## HfV2W3 (Cmmm)
GGA-PBEsol results
unit-cell volume (Z = 2): 186.5 Å³

## tetragonal Y₂Fe₁₄B (P4₂/mnm)
LDA results
unit-cell volume (Z = 4): 779.3 Å³

## rhombohedral Bi₂Te₂S (R3m)
PBE+D3(BJ) results
volume of the conventional unit cell (hexagonal axes): 458.0 Å³
number of atoms in the cell: 15

## tetragonal Mg₂HgZn₂Te₅ (I4̄m2)
PET-MAD-S 1.6+D3(BJ) (machine-learned potential) results
volume of the unit cell (20 atoms): 625.0 Å³
volume per atom: 31.25 Å³

## CaPdSn2 (Cmcm)
HSEsol results
volume of the conventional unit cell: 382.9 Å³
number of formula units Z: 4

## monoclinic ordered Al₀.₅Ga₀.₅As (Cc)
PET-MAD-S 1.6 (machine-learned potential) results
unit-cell volume (32 atoms): 732.7 Å³

## orthorhombic Ca₂Pd₂Pt₆P (Amm2)
r²SCAN results
conventional cell volume (22 atoms): 395.8 Å³

## monoclinic Rb₂Li₂SnO₄ (C2/m)
r²SCAN results
unit cell volume: 244.5 Å³
number of formula units Z: 2

## monoclinic MgAgInGa (Cm)
OFR2 results
unit-cell volume: 163.3 Å³
number of formula units Z: 2
volume per atom: 20.41 Å³

## rhombohedral Mg₂SnGeS₆ (R3)
HSE results
unit cell volume (hexagonal axes): 596.7 Å³
number of formula units Z: 3

## monoclinic Ag₁₀Te₄SeS (C2)
r²SCAN results
volume of the unit cell: 825.4 Å³
number of formula units Z: 2
volume per atom: 25.79 Å³

## NaBiS2 (Cm)
r²SCAN results
unit cell volume: 780.1 Å³
number of atoms in the cell: 32

## orthorhombic Au₂ZnGeS₄ (Pmn2₁)
PET-OMAD-S (machine-learned potential) results
cell volume V (16 atoms): 331.1 Å³

## orthorhombic WTaSi₂ (Pmc2₁)
GGA-PBEsol results
cell volume (Z = 2): 116.8 Å³

## cubic MgNi₂Ge (Fm3̄m)
GGA-PBEsol results
cell volume V: 198.2 Å³
number of atoms in the cell: 16

## tetragonal Ni₈Al₃B (P422)
MACE-MPA-0 (machine-learned potential) results
conventional cell volume (12 atoms): 138.1 Å³

## tetragonal ZnCoSe₂ (P4̄m2)
r2SCAN+rVV10 results
remark: not the ground state
unit cell volume (Z = 1): 87.45 Å³

## rock-salt InSb (Fm-3m)
GGA-PBEsol results
unit cell volume (Z = 4): 219.9 Å³

## orthorhombic SrV₂O₅ (Pmmn)
HSE results
unit cell volume (16 atoms): 215.8 Å³

## tetragonal ZrTa₇ (P4/mmm)
r²SCAN results
unit cell volume (Z = 1): 148.9 Å³

## tetragonal RbLaRu₄As₄ (P4/mmm)
r²SCAN results
conventional cell volume: 211.9 Å³
number of atoms in the cell: 10
volume per atom: 21.19 Å³

## monoclinic Rb₂CeAg₂Te₄ (C2/m)
r2SCAN+rVV10 results
volume of the unit cell (Z = 2): 598.1 Å³

## triclinic NH₄NiMoSe₄ (P1)
r2SCAN+rVV10 results
volume of the conventional unit cell: 185.9 Å³
number of formula units Z: 1

## TaCu (P4/mmm)
PET-OMAD-S (machine-learned potential) results
volume of the conventional unit cell: 28.99 Å³
number of formula units Z: 1